First-principles data

formula  space group  functional  result
orthorhombic Ba₃Ho₂P₄S₁₆  Pbcn  GGA-PBE  unit cell volume 2577 Å³; number of formula units Z 4
orthorhombic Re₃Fe₃Ni₂  Amm2  MACE-MPA-0 (machine-learned potential)  unit cell volume (16 atoms) 201.6 Å³
orthorhombic C₁₅H₁₃Cl₄N₃Zn  Imm2  r²SCAN+rVV10  cell volume (72 atoms) 869.0 Å³
hexagonal Hf₂BiN  P6₃/mmc  r²SCAN  unit cell volume (Z = 2) 140.6 Å³
tetragonal LaZnPO  P4/nmm  SCAN  volume of the conventional unit cell 143.7 Å³; number of atoms in the cell 8; volume per atom 17.96 Å³
tetragonal La₄Mg₄Pb₅  I4/mmm  r²SCAN  unit-cell volume (26 atoms) 815.6 Å³
hexagonal Mn₃Pd₃Si₂Ge  P6̄  MACE-MPA-0 (machine-learned potential)  volume of the conventional unit cell (9 atoms) 129.5 Å³
monoclinic Ba₃LaO₄  C2/m  r²SCAN  cell volume V (16 atoms) 319.0 Å³
rhombohedral Y₂CoRu₃  R3̄m  r²SCAN  unit cell volume (hexagonal axes) 308.7 Å³; number of formula units Z 3
Ca3La3CoBi2  P-62m  r²SCAN  volume of the unit cell 280.1 Å³; number of atoms in the cell 9; volume per atom 31.12 Å³
rock-salt GaN  Fm3̄m  LDA  unit-cell volume 73.32 Å³; number of formula units Z 4
pucherite (BiVO₄)  -  r²SCAN+rVV10  unit cell volume 314.2 Å³; number of formula units Z 4
monoclinic Sc₄CuSeS₂  P2/m  MACE-MPA-0 (machine-learned potential)  unit cell volume (8 atoms) 148.8 Å³
trigonal Pd₂In₃  P3̄m1  GGA-PBE  volume of the conventional unit cell (5 atoms) 103.4 Å³; volume per atom 20.69 Å³
trigonal K₂SnF₆  P3̄1m  GGA-PBEsol  cell volume (Z = 1) 160.1 Å³; volume per atom 17.79 Å³
monoclinic Ca₃HfSnO₇  Cc  r²SCAN  unit cell volume 632.2 Å³; number of atoms in the cell 48